Computed values

At the r²SCAN+rVV10 level, RbSnP [P63mc] shows a P 3p-band center vs. VBM (occupied states) of -2.63 eV.
According to r²SCAN+rVV10, BaLuAgTe3 [Cmcm] has a Lu 4f-band center vs. VBM (occupied states) of -5.52 eV, an electron occupation of the 5s subshell per tellurium atom of 1.8, a Te 5s-band center vs. VBM (occupied states) of -10.95 eV, an electron occupation of the 5p subshell per tellurium atom of 4.9 and a Te 5p-band center vs. VBM (occupied states) of -2.44 eV.
At the r²SCAN+rVV10 level, K2PbGeBr6 [R3] shows a Ge 4s-band center vs. VBM (occupied states) of -6.69 eV, an electron occupation of the 4p subshell per germanium atom of 1.6, an electron occupation of the 4p subshell per bromine atom of 5.5 and a Br 4p-band center vs. VBM (occupied states) of -2.56 eV.
At the r²SCAN+rVV10 level, In2Te2Se [Cc] shows a Te 5p-band center vs. VBM (occupied states) of -2.33 eV, an electron occupation of the 4p subshell per selenium atom of 4.6 and a Se 4p-band center vs. VBM (occupied states) of -1.82 eV.
At the r²SCAN+rVV10 level, TlAgBiBr5 [C2/c] shows a Bi 6s-band center vs. VBM (occupied states) of -9.76 eV, an electron occupation of the 6p subshell per bismuth atom of 2.0, an electron occupation of the 4p subshell per bromine atom of 5.4 and a Br 4p-band center vs. VBM (occupied states) of -1.89 eV.
According to r²SCAN+rVV10, MnSn2SbSe5 [Cmc21] has a Sb 5s-band center vs. VBM (occupied states) of -8.56 eV, an electron occupation of the 5p subshell per antimony atom of 2.5, an electron occupation of the 4p subshell per selenium atom of 4.5 and a Se 4p-band center vs. VBM (occupied states) of -2.86 eV.
At the DFT-r2SCAN level, LiZn2InS4 [I-42m] shows a S 3p-band center vs. VBM (occupied states) of -2.06 eV.
At the r²SCAN+rVV10 level, RbTlSnCl6 [P-31c] shows a Sn 5s-band center vs. VBM (occupied states) of -7.99 eV, an electron occupation of the 5p subshell per tin atom of 1.8, an electron occupation of the 3p subshell per chlorine atom of 5.5 and a Cl 3p-band center vs. VBM (occupied states) of -1.58 eV.
According to r²SCAN+U+rVV10, MoSe6ICl6 [P-1] has a Cl 3p-band center vs. VBM (occupied states) of -2.64 eV.
According to r²SCAN+rVV10, Tl2Ag2SnTe4 [Fmm2] has a Sn 5s-band center vs. VBM (occupied states) of -8.05 eV, an electron occupation of the 5p subshell per tin atom of 2.3, an electron occupation of the 5s subshell per tellurium atom of 1.8, a Te 5s-band center vs. VBM (occupied states) of -10.97 eV, an electron occupation of the 5p subshell per tellurium atom of 4.4 and a Te 5p-band center vs. VBM (occupied states) of -2.32 eV.
At the r²SCAN+rVV10 level, KGaI2 [Cm] shows an I 5p-band center vs. VBM (occupied states) of -2.11 eV.
According to r²SCAN+rVV10, Cs2MnNp2Se6 [C2/m] has a Np 5f-band center vs. VBM (occupied states) of -0.94 eV, an electron occupation of the 4p subshell per selenium atom of 4.7 and a Se 4p-band center vs. VBM (occupied states) of -1.98 eV.
According to r²SCAN+rVV10, Bi14PdBr16 [P-1] has a Br 4p-band center vs. VBM (occupied states) of -2.48 eV.
According to r²SCAN+rVV10, K2VP2S7 [C2/m] has a S 3p-band center vs. VBM (occupied states) of -2.74 eV.
At the r²SCAN+rVV10 level, CsCoNpS3 [Cmcm] shows a Np 5f-band center vs. VBM (occupied states) of -1.17 eV, an electron occupation of the 3p subshell per sulfur atom of 4.7 and a S 3p-band center vs. VBM (occupied states) of -3.41 eV.
At the r²SCAN+U level, RbMgPuCl6 [P-31c] shows a Cl 3p-band center vs. VBM (occupied states) of -2.76 eV.
At the r²SCAN+rVV10 level, RbIn4Br5 [I4/m] shows a Br 4p-band center vs. VBM (occupied states) of -2.95 eV.
At the r²SCAN+U level, CsLiUCl5 [C2/c] shows a Cl 3p-band center vs. VBM (occupied states) of -3.99 eV.
At the r²SCAN+rVV10 level, K3Tl4AgCl8 [R-3m] shows an Ag 4d-band center vs. VBM (occupied states) of -1.51 eV, an electron occupation of the 3p subshell per chlorine atom of 5.6 and a Cl 3p-band center vs. VBM (occupied states) of -1.99 eV.
At the DFT-r2SCAN level, KCoHfSe3 [P21/m] shows a Se 4p-band center vs. VBM (occupied states) of -3.38 eV.
At the r²SCAN+U+rVV10 level, CuPuBr5 [C2/c] shows a Br 4p-band center vs. VBM (occupied states) of -2.27 eV.
According to r²SCAN+rVV10, Cs3Sb2I6Cl3 [P-3m1] has an I 5p-band center vs. VBM (occupied states) of -1.78 eV, an electron occupation of the 3p subshell per chlorine atom of 5.6 and a Cl 3p-band center vs. VBM (occupied states) of -2.71 eV.
According to r²SCAN+rVV10, NaTlZnI4 [P21/m] has an I 5p-band center vs. VBM (occupied states) of -1.39 eV.
According to r²SCAN+rVV10, InSbSe [Cm] has a Sb 5p-band center vs. VBM (occupied states) of -2.61 eV, an electron occupation of the 4p subshell per selenium atom of 4.5 and a Se 4p-band center vs. VBM (occupied states) of -2.49 eV.
At the r²SCAN+rVV10 level, LiTlCdTe2 [C2/m] shows a Te 5s-band center vs. VBM (occupied states) of -10.48 eV, an electron occupation of the 5p subshell per tellurium atom of 4.9 and a Te 5p-band center vs. VBM (occupied states) of -1.74 eV.
According to r²SCAN+rVV10, LiTlHg2I6 [R-3] has an I 5p-band center vs. VBM (occupied states) of -1.59 eV.
According to r²SCAN+rVV10, Tl3Ho2TmSe6 [C2/m] has a Se 4p-band center vs. VBM (occupied states) of -2.78 eV.
At the r²SCAN+rVV10 level, PuBr2Cl4 [C2/m] shows a Cl 3p-band center vs. VBM (occupied states) of -3.13 eV.
At the r²SCAN+rVV10 level, KY2AuTe4 [Cmcm] shows a Te 5s-band center vs. VBM (occupied states) of -11.06 eV, an electron occupation of the 5p subshell per tellurium atom of 4.7 and a Te 5p-band center vs. VBM (occupied states) of -2.49 eV.
At the r²SCAN+rVV10 level, CaAgUSe4 [Imma] shows a Se 4p-band center vs. VBM (occupied states) of -1.67 eV.
At the r²SCAN+rVV10 level, Rb3KNp2Te6 [C2/m] shows a Np 5f-band center vs. VBM (occupied states) of -1.08 eV, an electron occupation of the 5s subshell per tellurium atom of 1.7, a Te 5s-band center vs. VBM (occupied states) of -9.84 eV, an electron occupation of the 5p subshell per tellurium atom of 4.7 and a Te 5p-band center vs. VBM (occupied states) of -1.39 eV.
At the r²SCAN+rVV10 level, Rb6AlSb3 [P21/m] shows a Sb 5p-band center vs. VBM (occupied states) of -1.08 eV.